| Compound | Symmetry | Functional | Result | observed |
|---|---|---|---|---|
| B-type AlP3O9 | P21/c | r²SCAN | distance to the convex hull 0.0 meV atom⁻¹; cohesive energy (E_coh) 5.58 eV atom⁻¹; ρ 2.39 g/cm³ | AlP3O9 (tetragonal): density = 2.78 g/cm³ |
| PuF3 | P63/mmc | r²SCAN | net magnetic moment μ 1.2 μB per atom | - |